Simulation summary

Formula & Space group & Functional & PBEsol first phonon gap edge ratio (upper/lower, 1 if gapless) & ZPE (PBEsol) [meV per atom] & Phonon entropy at 298 K calculated with the PBEsol functional [J/(mol K)] & Harmonic C$_v$(298 K) from PBEsol [J/(mol K)] \\
\hline
SrS$_3$ & P$\bar{4}$2$_1$m & PBEsol, harmonic & 1.69 & 36.5 & 128.0 & 90.8 \\